Calculated properties

We ran r2SCAN on a-Si₀.₇₉La₀.₂₁O₁.₃₅₅N₀.₃₆ (remark: a learned potential made the glass) and found that its DC dielectric constant is 9.780.

When SrCrO3 (tetragonal perovskite, P4/mmm) is measured, the ordered moment is 0.8 μB (for Cr, minority tetragonal phase). We ran r2SCAN on cubic perovskite SrCrO₃ [Pm3̄m] and found that its largest site-resolved magnetic moment is 1.59 μ_B, its μ_0M_s is 0.00 T, its modulus of the electron spin polarization P(EF) is 0.00 % and its ferromagnetic stabilization energy relative to the lowest competing magnetic order is -79 meV per magnetic atom.

We ran HSE06 on ScAl3N4 [Amm2] and found that its calculated band gap is 4.1 eV.

We ran r2SCAN with HSE06 band edges on Sn on the Sb site (Sn_{Sb}) in orthorhombic CdSbS₂Cl [Pnma] (remark: further charges may be stable) and found that its transition level ε(+/-) measured from the VBM is 0.89 eV and its transition level ε(+/-) measured down from the CBM is 1.52 eV.

When triclinic Sc₂GeSe₄ [P1̄] is calculated with optPBE-vdW (remark: doubtful: it includes the strain energy of another functional's geometry), the ΔE relative to the C2/m configuration is 12.03 meV per atom.

We ran r2SCAN+rVV10 with HSE06 band edges on Te on Al's site in Al2SiTe [I-42d] and found that its transition level ε(+/0) measured from the VBM is 0.32 eV, its transition level ε(+/0) measured down from the CBM is 1.26 eV, its transition level ε(0/-) measured from the VBM is 0.89 eV and its transition level ε(0/-) measured down from the CBM is 0.69 eV.

Experiment gives BP (F-43m) a Debye temperature of 985 K. We ran r2SCAN on zinc blende BP [F4̄3m] and found that its polycrystalline longitudinal sound velocity is 11.64 km s⁻¹, its transverse elastic wave velocity in the polycrystal is 7.670 km s⁻¹ and its elastic Debye temperature θD is 1103 K.

We ran r2SCAN on tetragonal SrAu₂S₂ [I4₁/amd] and found that its lattice contribution to the thermal conductivity at room temperature, maximized over direction (Boltzmann equation, r2SCAN functional) is 1.92 W/m·K.

We ran r2SCAN on orthorhombic Cu₂GeTe₃ [Imm2] and found that its daylight transmittance at a film thickness of 200 nm is 0.00 %, its Q_LSP (−ε′/ε″) at 555 nm is 0.00, its power reflection coefficient at 555 nm is 33 % and its variation of reflectance R with polarisation at 555 nm is 12 points.

We ran r2SCAN on V8Ga [I4/mmm] and found that its V 3d projected DOS at the Fermi level (states/eV per V atom) is 0.96, its Ga 4s projected DOS at the Fermi level (states/eV per Ga atom) is 0.017 and its Ga 4p projected DOS at the Fermi level (states/eV per Ga atom) is 0.25.

When cubic In₇GeIrO₈ [F4̄3m] is calculated with HSE06 + spin-orbit coupling, the undoped Seebeck coefficient at 900 K is -639 uV/K.

We ran r2SCAN on the (411) facet of tetragonal Sc₄NiBi₂ [I4/mcm] (no spin) and found that its electron work function is 3.6 eV.

When Y2CuAu3 [P4mm] is calculated with r2SCAN, the optical absorption per unit volume of a small spherical particle in water between 400 and 700 nm is 17 μm²/μm³ and the optical absorption per unit volume of a small spherical particle in water between 700 and 1350 nm is 6.1 μm²/μm³.

We ran r2SCAN on tetragonal La₂PdPt₃Ge₄ [P4̄m2] and found that its imaginary part of the interband dielectric function at 0.5 eV is 57, its imaginary part of the interband dielectric function at 0.75 eV is 51, its imaginary part of the interband dielectric function at 1 eV is 31, its imaginary part of the interband dielectric function at 1.25 eV is 24, its imaginary part of the interband dielectric function at 1.5 eV is 18 and its imaginary part of the interband dielectric function at 2 eV is 11.

When the (100) surface of Cu(BF4)2 [C2/m] (ending in F over B, F and 2 F) is calculated with r2SCAN+rVV10, the direction-averaged surface stress (tensile positive) is 0.2 N/m.

We ran r2SCAN + spin-orbit coupling on monoclinic C₅H₇ClN₂O₃S [P2₁/c] and found that its r2SCAN band gap with spin-orbit coupling is 4.16 eV.